First-principles data

crystal	symmetry	case	method	total magnetic moment per atom [μ_B/atom]
Mn6Si5	Ibam	-	r²SCAN	1.37
MgGe2Bi2	R-3m	-	r2SCAN+rVV10	0.00
NiY$_{2}$O$_{4}$	I4/mmm	-	HSE06	0.00
PtZnO$_{2}$	Pm	-	r²SCAN	0.00
Mn$_{4}$Fe	I4/m	lattice parameters set to FeNi$_{4}$ values	HSE06	3.46
VRh4CuGa2	P4/mmm	-	r²SCAN	0.09
hexagonal Laves phase Os$_{2}$La	-	-	revPBE+D3	0.00
FeCo14Ge	P4/mmm	-	r²SCAN	1.73